Calculated properties

derived from AFQMC on cohesion (with the RPA's size correction) run on lithium niobate-type zinc metagermanate finished: correlation part of the cohesive energy = 1.96 eV atom⁻¹